DFT results

Within r²SCAN, LaHfNi2Si2 (space group P-3m1) is found to have an E_hull of 4 meV per atom, a cohesion energy of 5.65 eV atom⁻¹, a density of states at the Fermi energy of 0.52 per eV per atom, an unenhanced Sommerfeld coefficient γ of 7.32 mJ/(mol K²), a D_calc of 7.73 g cm⁻³ and a DFT+SOC formation energy of -0.833 eV atom⁻¹.
Within r²SCAN, Sr2MgGa3Sn4 (space group #115) is found to have an E_hull of 95 meV per atom, a cohesion energy of 3.04 eV atom⁻¹, a density of states at the Fermi energy of 0.29 per eV per atom, an unenhanced Sommerfeld coefficient γ of 6.9 mJ/(mol K²), a D_calc of 5.47 g cm⁻³ and a DFT+SOC formation energy of -0.350 eV atom⁻¹.
Within r²SCAN, La2Rh2Al (space group #64) is found to have an E_hull of 19 meV per atom, a cohesion energy of 5.29 eV atom⁻¹, a density of states at the Fermi energy of 0.87 per eV per atom, an unenhanced Sommerfeld coefficient γ of 10.25 mJ/(mol K²) and a D_calc of 7.58 g cm⁻³.
Within r²SCAN, Zr5C4O (space group #71) is found to have an E_hull of 13 meV per atom, a cohesion energy of 7.60 eV atom⁻¹, a density of states at the Fermi energy of 0.20 per eV per atom, an unenhanced Sommerfeld coefficient γ of 4.7 mJ/(mol K²) and a D_calc of 6.69 g cm⁻³.
TaPd15Sn4 (space group #123) was studied in r²SCAN, where its E_hull equals 0.0 meV per atom, its cohesion energy equals 4.63 eV atom⁻¹, its density of states at the Fermi energy equals 0.14 per eV per atom, its unenhanced Sommerfeld coefficient γ equals 6.6 mJ/(mol K²), its D_calc equals 11.79 g cm⁻³ and its DFT+SOC formation energy equals -0.499 eV atom⁻¹.
Pt2Cu2P (space group Ccc2) was studied in r²SCAN, where its E_hull equals 97 meV per atom, its cohesion energy equals 4.77 eV atom⁻¹, its density of states at the Fermi energy equals 0.33 per eV per atom, its unenhanced Sommerfeld coefficient γ equals 3.85 mJ/(mol K²), its D_calc equals 13.19 g cm⁻³ and its DFT+SOC formation energy equals -0.240 eV atom⁻¹.
YZrN2 (space group #166) was studied in r²SCAN, where its heat capacity at 50 K and constant volume equals 8.4 J/(mol K), its heat capacity at 100 K and constant volume equals 31.2 J/(mol K), its heat capacity at 200 K and constant volume equals 64.4 J/(mol K), its heat capacity at 298 K and constant volume equals 80.4 J/(mol K), its heat capacity at 600 K and constant volume equals 94.4 J/(mol K) and its heat capacity at 1000 K and constant volume equals 97.6 J/(mol K).
Within r²SCAN+rVV10, BaAu2Bi4 (space group P42/mnm) is found to have an E_hull of 68 meV per atom, a cohesion energy of 3.20 eV atom⁻¹, a density of states at the Fermi energy of 0.47 per eV per atom, an unenhanced Sommerfeld coefficient γ of 7.70 mJ/(mol K²), a D_calc of 11.03 g cm⁻³ and a DFT+SOC formation energy of -0.321 eV atom⁻¹.
HfZr2IrCu2Al3 (space group #38) was studied in r²SCAN, where its E_hull equals 5 meV per atom, its cohesion energy equals 5.48 eV atom⁻¹, its density of states at the Fermi energy equals 0.70 per eV per atom, its unenhanced Sommerfeld coefficient γ equals 14.85 mJ/(mol K²), its D_calc equals 8.40 g cm⁻³ and its DFT+SOC formation energy equals -0.658 eV atom⁻¹.
Within r²SCAN, Ta2RhPt (space group #65) is found to have an E_hull of 21 meV per atom, a cohesion energy of 7.36 eV atom⁻¹, a density of states at the Fermi energy of 0.64 per eV per atom, an unenhanced Sommerfeld coefficient γ of 6.00 mJ/(mol K²), a D_calc of 17.28 g cm⁻³ and a DFT+SOC formation energy of -0.608 eV atom⁻¹.
Within r²SCAN, Pd6SnTeS (space group #107) is found to have an E_hull of 25 meV per atom, a cohesion energy of 4.09 eV atom⁻¹, a density of states at the Fermi energy of 0.51 per eV per atom, an unenhanced Sommerfeld coefficient γ of 10.89 mJ/(mol K²), a D_calc of 9.59 g cm⁻³ and a DFT+SOC formation energy of -0.409 eV atom⁻¹.
NiPt (space group #166) was studied in PBEsol+DMFT, where its coefficient of the T-linear term in the electronic heat capacity equals 19.520 mJ/(mol K²). Measurements on Pt0.5Ni0.5 (alloy, disordered fcc, Fm-3m) find a Sommerfeld coefficient of 12.81 mJ/(mol K²) (polycrystal, disordered, low-temperature specific heat).
Within r²SCAN+rVV10, La4ScTe7 (space group #8) is found to have an E_hull of 46 meV per atom, a cohesion energy of 4.98 eV atom⁻¹, a density of states at the Fermi energy of 0.19 per eV per atom, an unenhanced Sommerfeld coefficient γ of 5.3 mJ/(mol K²), a D_calc of 6.05 g cm⁻³ and a DFT+SOC formation energy of -1.748 eV atom⁻¹.
RePtMo2S8 (space group #187) was studied in PBEsol+DMFT, where its coefficient of the T-linear term in the electronic heat capacity equals 18.86 mJ/(mol K²).
Rh2CdCu3 (space group Cmmm) (on the lattice of Rh2CdZn3) was studied in PBEsol+DMFT, where its coefficient of the T-linear term in the electronic heat capacity equals 24.756 mJ/(mol K²).
Within r²SCAN, Mg2Ag6Al (space group #136) is found to have an E_hull of 2 meV per atom, a cohesion energy of 2.82 eV atom⁻¹, a density of states at the Fermi energy of 0.22 per eV per atom, an unenhanced Sommerfeld coefficient γ of 4.68 mJ/(mol K²) and a D_calc of 7.79 g cm⁻³.